Task: estimate the r2SCAN meta-GGA result for the (100) facet of Hf<sub>5</sub>W<sub>3</sub>O<sub>19</sub> (hafnium tungsten oxide) (space group P-1, #2).
Answer: adsorption energy E<sub>ads</sub> of H<sub>2</sub>O on a surface metal or metalloid cation -1.27 eV, adsorption energy E<sub>ads</sub> of NH<sub>3</sub> on a surface metal or metalloid cation -1.66 eV and H<sub>2</sub>O adsorption energy minus NH<sub>3</sub> adsorption energy on a metal/metalloid cation 0.39 eV